Crystal & Method & Remark & Result \\
\hline
monolayer α-In2Se3 (tetrahedral In down) on RhTe2 & r²SCAN+rVV10 & - & ideal work of separation (unrelaxed) 0.296 J/m^2; out-of-plane spacing between the 2D layer and the electrode 3.28 Å; contact work function 5.16 eV; sheet-induced vacuum level shift 1.15 eV \\
monolayer Bi$_2$Te$_3$ in contact with TiC (100) & r²SCAN+rVV10 & - & ideal work of separation (unrelaxed) 0.429 J/m^2; out-of-plane spacing between the 2D layer and the electrode 3.08 Å; contact work function 4.61 eV; sheet-induced vacuum level shift -0.0314 eV \\
monolayer BiOBr in contact with Nb (110) & r²SCAN+rVV10 & - & ideal work of separation (unrelaxed) 0.700 J/m^2; out-of-plane spacing between the 2D layer and the electrode 2.737 Å; contact work function 4.686 eV; sheet-induced vacuum level shift -0.471 eV \\
monolayer ZrSe2 on As(0001) & r²SCAN+rVV10 & - & ideal work of separation (unrelaxed) 0.391 J/m^2; out-of-plane spacing between the 2D layer and the electrode 2.74 Å; contact work function 4.54 eV; sheet-induced vacuum level shift 0.591 eV \\
monolayer BiOCl in contact with TiC (100) & r²SCAN+rVV10 & - & ideal work of separation (unrelaxed) 0.321 J/m^2; out-of-plane spacing between the 2D layer and the electrode 3.172 Å; contact work function 4.630 eV; sheet-induced vacuum level shift -0.068 eV \\
monolayer HfSe$_2$ in contact with PtTe$_2$ & r²SCAN+rVV10 & - & ideal work of separation (unrelaxed) 0.265 J/m^2; out-of-plane spacing between the 2D layer and the electrode 3.457 Å; contact work function 4.414 eV; sheet-induced vacuum level shift 0.567 eV \\
monolayer Bi$_2$Te$_3$ in contact with Ta (100) & r²SCAN+rVV10 & the sheet didn't stay whole & ideal work of separation (unrelaxed) 4.33 J/m^2; out-of-plane spacing between the 2D layer and the electrode 1.87 Å; contact work function 3.86 eV; sheet-induced vacuum level shift 0.815 eV \\
monolayer GaTe in contact with Re (0001) & r²SCAN+rVV10 & - & ideal work of separation (unrelaxed) 1.15 J/m^2; out-of-plane spacing between the 2D layer and the electrode 2.59 Å; contact work function 5.16 eV; sheet-induced vacuum level shift -1.11 eV \\
monolayer WSi$_2$N$_4$ in contact with graphite & r²SCAN+rVV10 & - & ideal work of separation (unrelaxed) 0.365 J/m^2; out-of-plane spacing between the 2D layer and the electrode 3.29 Å; contact work function 4.31 eV; sheet-induced vacuum level shift 0.145 eV \\
monolayer InSe on Sb(01-12) & r²SCAN+rVV10 & - & ideal work of separation (unrelaxed) 0.283 J/m^2; out-of-plane spacing between the 2D layer and the electrode 3.41 Å; contact work function 4.24 eV; sheet-induced vacuum level shift 0.140 eV \\
monolayer TiS$_3$ in contact with Pd (111) & r²SCAN+rVV10 & the sheet didn't stay whole & ideal work of separation (unrelaxed) 1.93 J/m^2; out-of-plane spacing between the 2D layer and the electrode 2.15 Å; contact work function 5.31 eV; sheet-induced vacuum level shift -0.171 eV \\
monolayer SnSe2 on In(001) & r²SCAN+rVV10 & - & ideal work of separation (unrelaxed) 0.969 J/m^2; out-of-plane spacing between the 2D layer and the electrode 2.241 Å; contact work function 4.170 eV \\
monolayer MoSSe (Se side down) in contact with Ag (100) & r²SCAN+rVV10 & - & ideal work of separation (unrelaxed) 0.728 J/m^2; out-of-plane spacing between the 2D layer and the electrode 2.713 Å; contact work function 4.349 eV \\
monolayer ZrSe2 on TiTe2 & r²SCAN+rVV10 & - & ideal work of separation (unrelaxed) 0.324 J/m^2; out-of-plane spacing between the 2D layer and the electrode 3.19 Å; contact work function 5.04 eV; sheet-induced vacuum level shift 0.201 eV \\
monolayer α-In2Se3 (tetrahedral In down) on TaN(110) & r²SCAN+rVV10 & the sheet didn't stay whole & ideal work of separation (unrelaxed) 4.426 J/m^2; out-of-plane spacing between the 2D layer and the electrode 2.072 Å; contact work function 4.307 eV; sheet-induced vacuum level shift 1.136 eV \\
monolayer PtS$_2$ in contact with Ni (111) & r²SCAN+rVV10 & - & ideal work of separation (unrelaxed) 1.76 J/m^2; out-of-plane spacing between the 2D layer and the electrode 1.98 Å; contact work function 5.03 eV; sheet-induced vacuum level shift 0.318 eV \\
monolayer SnO in contact with PtTe & r²SCAN+rVV10 & - & ideal work of separation (unrelaxed) 0.288 J/m^2; out-of-plane spacing between the 2D layer and the electrode 3.48 Å; contact work function 4.78 eV; sheet-induced vacuum level shift -0.245 eV \\
monolayer PbI2 on ZrC(100) & r²SCAN+rVV10 & - & ideal work of separation (unrelaxed) 0.312 J/m^2; out-of-plane spacing between the 2D layer and the electrode 3.384 Å; contact work function 3.940 eV; sheet-induced vacuum level shift -0.154 eV \\
monolayer α-In$_2$Se$_3$ (octahedral In down) in contact with TiSe$_2$ & r²SCAN+rVV10 & - & ideal work of separation (unrelaxed) 0.245 J/m^2; out-of-plane spacing between the 2D layer and the electrode 3.37 Å; contact work function 5.53 eV; sheet-induced vacuum level shift -1.38 eV \\
monolayer WSi2N4 on Mg(10-10) & r²SCAN+rVV10 & - & ideal work of separation (unrelaxed) 0.235 J/m^2; out-of-plane spacing between the 2D layer and the electrode 3.50 Å; contact work function 3.68 eV; sheet-induced vacuum level shift -0.380 eV \\
monolayer WSe2 on Mg(10-10) & r²SCAN+rVV10 & - & ideal work of separation (unrelaxed) 0.439 J/m^2; out-of-plane spacing between the 2D layer and the electrode 2.74 Å; contact work function 3.73 eV \\
monolayer ZrS$_2$ in contact with Ru (0001) & r²SCAN+rVV10 & the sheet didn't stay whole & ideal work of separation (unrelaxed) 2.39 J/m^2; out-of-plane spacing between the 2D layer and the electrode 2.10 Å; contact work function 5.15 eV; sheet-induced vacuum level shift 0.0889 eV \\
monolayer HfS$_2$ in contact with W (110) & r²SCAN+rVV10 & the sheet didn't stay whole & ideal work of separation (unrelaxed) 2.384 J/m^2; out-of-plane spacing between the 2D layer and the electrode 2.05 Å; contact work function 4.936 eV; sheet-induced vacuum level shift -0.110 eV \\
monolayer GeS in contact with RuO$_2$ (110) & r²SCAN+rVV10 & the sheet didn't stay whole & ideal work of separation (unrelaxed) 1.831 J/m^2; out-of-plane spacing between the 2D layer and the electrode 1.607 Å; contact work function 5.475 eV; sheet-induced vacuum level shift -0.766 eV \\